Simulation summary

crystal & symmetry & system & functional & remark & formation energy [eV per atom] & lab value \\
\hline
Ti₀.₂₃₃Zr₀.₇₆₇C & Fm-3m & random substitutional alloy & DFT-r2SCAN & - & -0.9 & - \\
orthorhombic W₃Gd₂O₁₂ & Pbcn & - & DFT-r2SCAN & - & -2.8 & W3Gd2O12 (C2/c): formation enthalpy -2.809 eV/atom (298 K) \\
tetragonal Al₈Hg₆PbTe₂₀ & I-4 & - & r2SCAN+rVV10 & - & -0.4 & - \\
orthorhombic PtZrSi₂ & Cmcm & - & DFT-r2SCAN & - & -0.9 & - \\
Tb2Ti2O7 & Fd-3m & - & DFT-r2SCAN & - & -3.7 & - \\
CaZnAsCl & R-3m & - & rVV10 & - & -1.4 & - \\
orthorhombic CuMgRbSe₂ & Cmme & - & MACE-MPA-0 (machine-learned potential) & - & -0.9 & - \\
triclinic C₂₁H₁₆O₂S & P1 & - & r2SCAN+rVV10 & - & -0.1 & - \\
triclinic C₄₄H₂₄N₄ & P-1 & - & r2SCAN+rVV10 & - & 0.1 & - \\
Fe3GaSb2 & P6/mmm & - & DFT-HSE06 & - & 0.1 & - \\
orthorhombic Ti₂ScN₃ & Immm & - & DFT-r2SCAN & - & -2.0 & - \\
trigonal Ir₂RhSi₂ & P-3m1 & - & DFT-r2SCAN & - & -0.8 & - \\
monoclinic PdAsO₄·H₂O & C2/c & - & DFT-r2SCAN & - & -1.0 & - \\
monoclinic BiSr₄SbBr₂ & P2₁/m & - & AM05 & doubtful: it includes the strain energy of another functional's geometry & -1.5 & - \\
monoclinic Sn₂GaSr₂ & C2/m & - & DFT-r2SCAN & - & -0.6 & - \\
monoclinic URb₂B₂O₇ & C2/c & - & DFT-r2SCAN & - & -2.8 & - \\
SrCa3Au4Sb4 & Fmm2 & - & DFT-r2SCAN & - & -0.9 & - \\
monoclinic Cu₂Pd₂ZrHf₂As₄ & Pm & - & DFT-r2SCAN & - & -0.7 & - \\
cubic Pa₆CoBr₁₅ & Im-3m & - & r2SCAN+U+rVV10 & - & -1.4 & - \\
monoclinic SnSr₂F₈ & C2/m & - & MS-B86bl & - & -3.2 & - \\
orthorhombic SnGaPtCa & Cmc2₁ & - & DFT-r2SCAN & - & -0.8 & - \\
tetragonal CuIrW₂ & I4/mmm & - & SCAN & doubtful: it includes the strain energy of another functional's geometry & 0.1 & - \\
trigonal V₂AlBiO₈ & P-3m1 & - & DFT-r2SCAN & - & -2.4 & - \\
Zr4PdAg & Cmmm & - & SevenNet-l3i5 (machine-learned potential) & - & -0.3 & - \\
orthorhombic RhPt₂Ge & Fmmm & - & DFT-r2SCAN & - & -0.3 & - \\
rhombohedral VTiO₃ & R-3 & - & DFT-r2SCAN & - & -3.0 & - \\
Y2Ru2Sn2C & C2/m & - & DFT-r2SCAN & - & -0.6 & - \\
rock-salt LaTe & - & - & DFT-r2SCAN & - & -1.8 & formation enthalpy -279.2 kJ/mol (298 K, Knudsen effusion mass spectrometry) \\
cubic Laves phase LaAl2 & Fd-3m & - & AM05 & - & -0.5 & formation enthalpy -36 kcal/mol (298 K) \\
monoclinic SrTe₂O₇ & P2/c & - & DFT-r2SCAN & - & -1.5 & - \\
trigonal Ac₂GeBr₂ & P-3m1 & - & r2SCAN+rVV10 & - & -1.7 & - \\
orthorhombic Ga₆CuRh & Cmmm & - & DFT-r2SCAN & - & -0.2 & - \\